Computed values

According to DFT (PBEsol), Nb2Cr2CN [#99] has a volume of the unit cell (Z = 1) of 66.54 Å³. According to DFT-LDA, LiMnNbO4 [#74] (remark: not the ground state) has a volume of the unit cell of 301.3 Å³ and a number of atoms in the cell of 28. At the DFT-LDA level, Ru3Pt2Ni [#12] shows a volume of the unit cell of 159.4 Å³ and a number of atoms in the cell of 12. At the r2SCAN meta-GGA level, ThGeO4 [I41/a] shows a volume of the unit cell (Z = 4) of 306.5 Å³. At the r2SCAN+rVV10 level, HfRuI6 [#162] shows a volume of the unit cell (8 atoms) of 286.5 Å³. According to DFT-LDA, Y2MnAlO6 [#123] has a volume of the unit cell of 98.48 Å³, a number of atoms in the cell of 10 and a volume per atom of 9.848 Å³. According to CHGNet 0.3.0 (machine-learned potential), K2NiPbO4 [#10] has a volume of the unit cell (Z = 1) of 117.3 Å³. According to MACE-MPA-0 (machine-learned potential), La3LuAg4O4 [#107] has a volume of the unit cell of 489.9 Å³ and a number of atoms in the cell of 24. At the r2SCAN meta-GGA level, TbMn2Ge2 [I4/mmm] shows a volume of the unit cell of 181.1 Å³ and a number of formula units Z of 2. According to DFT (PBEsol), ThCr2Si2-type BaRh2As2 has a volume of the unit cell (10 atoms) of 206.5 Å³ and a volume per atom of 20.65 Å³. At the r2SCAN meta-GGA level, Mg3Pd2In4 [#12] shows a volume of the unit cell (18 atoms) of 381.4 Å³. According to r2SCAN+SOC, TaNb2Au6Pb3 [#65] has a volume of the unit cell (Z = 2) of 488.7 Å³. At the DFT (PBEsol) level, Ni [Im-3m] shows a volume of the unit cell (2 atoms) of 20.89 Å³ and a volume per atom of 10.45 Å³. At the r2SCAN meta-GGA level, Ti3NiGa2 [#187] shows a volume of the unit cell of 91.08 Å³, a number of atoms in the cell of 6 and a volume per atom of 15.18 Å³. At the r2SCAN+rVV10 level, Ba2Pd [Pnma] shows a volume of the unit cell (Z = 4) of 437.6 Å³ and a volume per atom of 36.47 Å³. At the r2SCAN meta-GGA level, CaAgAu4 [#216] shows a volume of the unit cell of 475.4 Å³, a number of formula units Z of 4 and a volume per atom of 19.81 Å³. At the MS-PBEl level, SbRhF6 [#148] shows a volume of the unit cell (hexagonal axes) of 394.7 Å³, a number of atoms in the cell of 24 and a volume per atom of 16.45 Å³. At the PET-OMat-S (machine-learned potential) level, gallium bismuthide [#87] shows a volume of the unit cell of 434.5 Å³ and a number of atoms in the cell of 16. According to DFT (PBEsol), AlOCl [Pmmn] has a volume of the unit cell of 95.58 Å³ and a number of atoms in the cell of 6. According to r2SCAN meta-GGA, Hf2Te [#194] has a volume of the unit cell of 141.0 Å³ and a number of atoms in the cell of 6. According to r2SCAN+rVV10, Rb3YBi2S6 [#12] has a volume of the unit cell of 669.6 Å³ and a number of formula units Z of 2. At the DFT (PBEsol) level, ceria (CeO2) [Fm-3m] shows a volume of the unit cell (12 atoms) of 159.0 Å³ and a volume per atom of 13.25 Å³. At the MACE-MPA-0 (machine-learned potential) level, Ni3Fe2Co [#8] shows a volume of the unit cell of 136.1 Å³, a number of formula units Z of 2 and a volume per atom of 11.34 Å³. According to AM05, InAlS2 [I4/mcm] has a volume of the unit cell of 363.0 Å³ and a number of formula units Z of 4. According to HSE06 hybrid DFT, CoAl5 [Pmmm] has a volume of the unit cell of 86.28 Å³ and a number of formula units Z of 1. At the PET-OMat-S (machine-learned potential) level, FeNiB2 [Pmc21] shows a volume of the unit cell (8 atoms) of 63.38 Å³ and a volume per atom of 7.923 Å³. At the vdW-DF3-opt2 level, Nb2TiSiC4 [#156] shows a volume of the unit cell of 103.2 Å³ and a number of atoms in the cell of 8. At the r2SCAN meta-GGA level, CsKMg2As2 [#99] shows a volume of the unit cell of 177.3 Å³ and a number of formula units Z of 1. At the WC level, B2 PdCu shows a volume of the unit cell (Z = 1) of 26.10 Å³. According to r2SCAN+U, Ac2NiVO6 [#148] has a volume of the unit cell (hexagonal axes) of 372.6 Å³ and a number of formula units Z of 3. According to r2SCAN meta-GGA, Li5Mg2Cd2ZnTe5Br5 [#25] has a volume of the unit cell (20 atoms) of 593.6 Å³. According to r2SCAN meta-GGA, CZTSe [#121] has a volume of the unit cell (Z = 2) of 369.7 Å³.